Calculated properties

Within DFT (LDA), Ta5W6Mo(001) (space group Immm, #71) (13.5 Å slab) is found to have a N(E) within ~0.2 eV of EF of 0.705 states/eV per atom.
SrNiGe2 (space group R-3m, #166) was studied in BEEF-vdW, where its N(E) within ~0.2 eV of EF equals 0.329 states/eV per atom and its mean Fermi velocity ⟨vF⟩ equals 6.653 10⁵ m/s.
AuGa (space group P-6m2) was studied in DFT-PBEsol, where its N(E) within ~0.2 eV of EF equals 0.286 states/eV per atom, its mean Fermi velocity ⟨vF⟩ equals 11.40 10⁵ m/s, its c11 equals 86.88 GPa, its c12 equals 95.14 GPa, its c13 equals 96.20 GPa and its c33 equals 193.0 GPa.
CaAl3Zn (space group I4mm) (on the lattice of CaMg3Zn) was studied in AM05, where its N(E) within ~0.2 eV of EF equals 0.365 states/eV per atom.
SrLaZn2Si2 (space group P-3m1) (+2.25% biaxial strain in the (0001) plane, other dimensions held) was studied in DFT (LDA), where its N(E) within ~0.2 eV of EF equals 0.436 states/eV per atom.
ZrCd2 (space group Fddd, #70) (at the lattice parameters of ZrSn2) was studied in DFT-r2SCAN, where its N(E) within ~0.2 eV of EF equals 1.097 states/eV per atom, its free-carrier plasma energy averaged over all directions equals 3.335 eV and its direction-averaged resistivity scaling figure of merit (ρ0λ) equals 15.74 10⁻¹⁶ Ω m².
MnZn (space group P4/mmm, #123) was studied in vdW-DF-cx, where its N(E) within ~0.2 eV of EF equals 0.739 states/eV per atom, its mean Fermi velocity ⟨vF⟩ equals 3.936 10⁵ m/s, its spin polarization near the Fermi level equals -43.98 % and its highest spin moment of any atom equals 2.804 Bohr magnetons. In the lab, Mn0.50Zn0.50 (alloy, β1, CsCl type, Pm-3m) shows an ordered moment of 3.4 μB (for Mn, canted, total Mn moment, neutron diffraction).
Within DFT-r2SCAN, LaZn (space group Imma, #74) is found to have a N(E) within ~0.2 eV of EF of 0.820 states/eV per atom, a mean Fermi velocity ⟨vF⟩ of 4.002 10⁵ m/s, a free-carrier plasma energy averaged over all directions of 4.266 eV and a direction-averaged resistivity scaling figure of merit (ρ0λ) of 14.34 10⁻¹⁶ Ω m².
Within DFT-PBEsol, PbSi6C (space group P3m1, #156) is found to have a N(E) within ~0.2 eV of EF of 0.239 states/eV per atom.
LiPd2 (space group Fd-3m, #227) was studied in DFT-HSE06, where its N(E) within ~0.2 eV of EF equals 0.317 states/eV per atom.
Nb2Pd (space group I4/mcm, #140) (-0.8% (001) biaxial strain) was studied in LDA (VWN), where its N(E) within ~0.2 eV of EF equals 1.135 states/eV per atom.
Within OFR2, Zr5W2 (space group R-3m, #166) (remark: doubtful: the cells may differ in a second way, such as a distortion that only some of them made, so their differences needn't come from the stated change) is found to have a N(E) within ~0.2 eV of EF of 1.232 states/eV per atom.
La2PdNiPb2 (space group P-6m2, #187) was studied in TM, where its N(E) within ~0.2 eV of EF equals 0.626 states/eV per atom.
CaZn2Ag2 (space group I4/mmm, #139) was studied in HSEsol+SOC, where its N(E) within ~0.2 eV of EF equals 0.364 states/eV per atom.
Within DFT-r2SCAN, ScCoGa5 (space group P4/mmm, #123) is found to have a N(E) within ~0.2 eV of EF of 0.269 states/eV per atom.
NaAgH3 (space group I4/mmm, #139) was studied in DFT-HSE06, where its N(E) within ~0.2 eV of EF equals 0.069 states/eV per atom, its modulus of rigidity (Hill average) equals 19.88 GPa, its VRH Young's modulus equals 50.89 GPa, its c11 equals 86.70 GPa, its c12 equals 39.93 GPa and its c13 equals 14.39 GPa.